Simulation summary

Compound  Symmetry  System  Theory  Remark  Result
MnGe7O16  #65  -  HSE06  -  calculated band-gap energy (incl. SOC) 3.17 eV; density 6.12 g/cm^3; ΔE vs. competing phases 0 meV per atom
MgAuBi  #216  -  r2SCAN+rVV10  -  real part of the dielectric constant at a wavelength of 633 nm 10; optical dielectric constant (imaginary part, 633 nm) 15
Sc5SbBi4  #71  -  r2SCAN+rVV10  -  mean atomic volume 26 Å³ per atom
InSb2Te4  #166  2D form, 1-layer slab  r2SCAN+D3(BJ)  doubtful: two programs disagree under rev-vdW-DF2  cleavage energy Ecl 0.4 J m-2